tetragonal Sr2Au3Zn4In [P-4m2, No. 115] was studied in r2SCAN meta-GGA, where its energy above the convex hull equals 16 meV/atom, its cohesion energy equals 2.73 eV per atom, its electronic density of states at the Fermi level N(EF) equals 0.48 per eV per atom, its γ_band equals 11.3 mJ/(mol K²), its density equals 8.77 g/cm3 and its ΔHf (incl. SOC) equals -0.525 eV per atom.